DFT results

## Ru2Cu (space group P-6m2)
PET-OMat-S (machine-learned potential) results
unit cell volume (Z = 2): 80.37 Å³
volume per atom: 13.39 Å³

## NiRhCaSi₂ (space group #119)
HISS results
unit cell volume: 155.6 Å³
number of formula units Z: 2

## InCsO₂ (space group #61)
r²SCAN+rVV10 results
unit cell volume (64 atoms): 1320 Å³
volume per atom: 20.63 Å³

## In₂Cd₄AsPN₈ (space group #6)
DFT (PBEsol) results
unit cell volume: 221.1 Å³
number of formula units Z: 1

## LiBH4 (space group Pnma)
r²SCAN0 results
unit cell volume: 204.5 Å³
number of atoms in the cell: 24
volume per atom: 8.520 Å³

## Cu3SbSe4 (space group I-42m)
rev-vdW-DF2 results
unit cell volume: 368.3 Å³
number of atoms in the cell: 16

## Ru (space group #229)
rSCAN results
unit cell volume (2 atoms): 27.85 Å³

## HfPd2 (space group I4/mmm)
DFT (r2SCAN) results
unit cell volume: 101.0 Å³
number of atoms in the cell: 6
volume per atom: 16.83 Å³

## V₂TiC₂ (space group #166)
DFT (PBEsol) results
unit cell volume (hexagonal axes): 155.3 Å³
number of formula units Z: 3

## Al₈GaInAs₄P₆ (space group #6)
hybrid DFT (HSE06) results
unit cell volume: 437.2 Å³
number of formula units Z: 1
volume per atom: 21.86 Å³

## FeSr₂O₂Br₂ (space group #139)
PBE+D3(BJ) results
unit cell volume: 272.3 Å³
number of atoms in the cell: 14
volume per atom: 19.45 Å³

## AlPO₄ (space group #82)
DFT (r2SCAN) results
unit cell volume: 184.6 Å³
number of formula units Z: 2

## Ba2NiF6 (space group I4/mmm)
r²SCAN+U results
unit cell volume (Z = 2): 268.0 Å³
volume per atom: 14.89 Å³

## Na6MnO4 (space group P63mc)
DFT (PBEsol) results
unit cell volume (22 atoms): 297.1 Å³

## ThSrI₆ (space group #148)
DFT (r2SCAN) results
unit cell volume (hexagonal axes, Z = 3): 1145 Å³

## Cu2SiO3 (space group Cmc21)
r²SCAN+D3(BJ) results
unit cell volume (24 atoms): 297.4 Å³